NbRuNa2O6 in R-3; r2SCAN; energy of cohesion: 5.24 eV/atom